tetragonal HfTiN₂ (hafnium titanium nitride) (No. 123)
functional: r²SCAN+DMFT at 600 K with no U on the anions, paramagnetic, from the conductivity under 0.5 eV
plasma energy of the conductivity under 0.5 eV by DMFT: 7.31 eV